Simulation summary

P4/nmm LaOCl(001) on Im-3m Fe(100) | r2SCAN+rVV10 (remark: this method missed its lab check) | out-of-plane ε∞ of the film 3.95
BeO(10-10)/Pt(100) | r2SCAN+rVV10 (remark: this method missed its lab check) | out-of-plane ε∞ of the film 2.95